Calculated properties

| Formula | Space group | Theory | Remark | Result |
|---|---|---|---|---|
| NbSn$_3$S$_2$Se$_6$ | P3m1 | PBEsol+DMFT | - | electronic specific heat coefficient C$_{el}$/T 10.15 mJ/(mol K²) |
| In32Sn7TeS32 | R3 | a learned potential, harmonic, at constant volume, without any electrons' part, on a structure that the potential relaxed and DFT didn't | - | harmonic vibrational heat capacity at T = 298 K using a machine-learning force field (MLFF) 1663 J/(mol K) |
| PdPt$_2$Ni$_5$ | Cmmm | PBEsol+DMFT | - | electronic specific heat coefficient C$_{el}$/T 80.00 mJ/(mol K²) |
| glassy Fe–Co–B–P (60 at.% Fe, 8 at.% Co, 20 at.% B and 12 at.% P) | - | r2SCAN meta-GGA | a learned potential made the glass | phonon entropy at room temperature 2.90 k_B per atom; phonon zero-point energy 51.2 meV per atom |
| ScHfIr4Si2 | Amm2 | r2SCAN meta-GGA | - | hull distance 85 meV per atom; cohesive energy 6.99 eV/atom; density of states at the Fermi energy 0.54 per eV per atom; unrenormalized Sommerfeld coefficient γ$_0$ 10.24 mJ/(mol K²); theoretical density 14.24 g/cm^3; ΔH$_f$ (incl. SOC) -0.958 eV/atom |
| TbCo3B2 | P6/mmm | r2SCAN meta-GGA | - | hull distance 27 meV per atom; density of states at the Fermi energy 0.32 per eV per atom; unrenormalized Sommerfeld coefficient γ$_0$ 4.56 mJ/(mol K²); theoretical density 9.19 g/cm^3; total magnetization excluding 4f moments 0.00 μB per formula unit |
| CaMg3Bi3 | R-3 | r2SCAN+rVV10 | - | hull distance 107 meV per atom; cohesive energy 2.65 eV/atom; density of states at the Fermi energy 0.49 per eV per atom; unrenormalized Sommerfeld coefficient γ$_0$ 8.12 mJ/(mol K²); theoretical density 5.65 g/cm^3; ΔH$_f$ (incl. SOC) -0.480 eV/atom |
| CaIn2TiO6 | Pc | PET-MAD, harmonic, at constant volume, on a structure that the potential relaxed and DFT didn't | - | harmonic vibrational heat capacity at T = 298 K using a machine-learning force field (MLFF) 195 J/(mol K) |